DFT-r2SCAN run on ordered Sc₁.₅In₀.₅N (space group P6₃/mmc) finished: intermediate-to-maximum principal plasma frequency ratio = 1, solar absorptivity of a planar surface = 49 %, visible light transmittance of a film 200 nm thick = 0.00 %, quasi-static Q_LSPR (−ε1/ε2) at 555 nm = 0.21, reflectance at 555 nm = 49 %, reflectance difference between polarizations at 555 nm = 8 points
DFT-r2SCAN run on Zr₂Se₂S (space group Fddd) finished: intermediate-to-maximum principal plasma frequency ratio = 0.95, solar absorptivity of a planar surface = 54 %, visible light transmittance of a film 200 nm thick = 1 %, quasi-static Q_LSPR (−ε1/ε2) at 555 nm = 0.00, reflectance at 555 nm = 21 %, reflectance difference between polarizations at 555 nm = 3 points
DFT-r2SCAN run on HgBiAs (mercury bismuth arsenide) (space group R3m) finished: intermediate-to-maximum principal plasma frequency ratio = 1, solar absorptivity of a planar surface = 52 %, visible light transmittance of a film 10 nm thick = 16 %, quasi-static Q_LSPR (−ε1/ε2) at 633 nm = 0.00, reflectance at 633 nm = 49 %, reflectance difference between polarizations at 633 nm = 7 points
DFT-r2SCAN run on Fe-Ni compound Fe₇Ni₅ (space group P4/mmm) finished: intermediate-to-maximum principal plasma frequency ratio = 1, solar absorptivity of a planar surface = 35 %, visible light transmittance of a film 10 nm thick = 18 %, quasi-static Q_LSPR (−ε1/ε2) at 633 nm = 0.13, reflectance at 633 nm = 61 %, reflectance difference between polarizations at 633 nm = 7 points
DFT-r2SCAN run on Hf₃AlN (hafnium aluminum nitride) (space group Cmcm) finished: intermediate-to-maximum principal plasma frequency ratio = 0.59, solar absorptivity of a planar surface = 48 %, visible light transmittance of a film 10 nm thick = 26 %, quasi-static Q_LSPR (−ε1/ε2) at 633 nm = 0.00, reflectance at 633 nm = 49 %, reflectance difference between polarizations at 633 nm = 8 points
r2SCAN+rVV10 run on LiRhAl3 (space group Cmcm) finished: intermediate-to-maximum principal plasma frequency ratio = 1, solar absorptivity of a planar surface = 41 %, visible light transmittance of a film 10 nm thick = 29 %, quasi-static Q_LSPR (−ε1/ε2) at 633 nm = 0.03, reflectance at 633 nm = 50 %, reflectance difference between polarizations at 633 nm = 11 points